PBEsol+DMFT gives the (100) surface of LaRhNiSnAs (space group P4/nmm) (4.3 Å film) a γ of 9.475 mJ/(mol K²).
PBEsol+DMFT predicts that the (001) surface plane of orthorhombic DyNiIn2 (space group Cmcm, #63) (7.4 Å slab) has a γ of 6.948 mJ/(mol K²).
PBEsol+DMFT gives tetragonal ordered LuW0.5Mo0.5 (space group P4mm, #99) ((100) biaxial strain, ε = -3%) a γ of 4.006 mJ/(mol K²).
PBEsol+DMFT predicts that rhombohedral TiNb3W3Al (space group R3, #146) (uniaxial [11-20] strain of -0.75%) has a γ of 8.928 mJ/(mol K²).